First-principles data

[r²SCAN+rVV10] P-3m1 Sb2Te(0001) on P6/mmm ScB2(0001): work of interfacial separation = 1.72 J/m2, shortest interatomic distance across the interface = 2.77 angstrom, Φ(film) − Φ(substrate) = 0.22 eV
[r²SCAN+rVV10] Fm-3m Co2FeAl(111)/Pnma TlF3(101) (remark: this method failed a lab check: work of separation): work of interfacial separation = 4.44 J/m2